First-principles data

Calculations on Mg5ZnIn6 (space group #71) with DFT (r2SCAN) yield an energy above hull of 35 meV/atom, a cohesive energy of 2.13 eV/atom, a states at Fermi level of 0.36 per eV per atom, an unenhanced Sommerfeld coefficient of 10.2 mJ/(mol K²) and a density of 5.45 g/cm³.
With DFT (r2SCAN), we obtain for La2Pd4AsP3 (space group #115) an energy above hull of 45 meV/atom, a cohesive energy of 4.77 eV/atom, a states at Fermi level of 0.29 per eV per atom, an unenhanced Sommerfeld coefficient of 6.9 mJ/(mol K²) and a density of 7.85 g/cm³.